Calculated properties

* Sr3NiAg (space group C2/m, #12): r2SCAN meta-GGA mean Sr Bader volume 31.8 Å³, mean Ni Bader volume 32.7 Å³, mean Ag Bader volume 50.3 Å³
* YBiSiO5 (space group Pbca): r2SCAN meta-GGA mean Y Bader volume 12.3 Å³, mean Bi Bader volume 19.5 Å³, mean Si Bader volume 2.8 Å³, mean O Bader volume 14.4 Å³
* TiTeSe4 (space group C2/m, #12): r2SCAN+rVV10 mean Ti Bader volume 9.9 Å³, mean Te Bader volume 21.0 Å³, mean Se Bader volume 30.7 Å³
* Mg5I2O12 (space group P1, #1): r2SCAN meta-GGA mean Mg Bader volume 4.8 Å³, mean I Bader volume 8.2 Å³, mean O Bader volume 13.6 Å³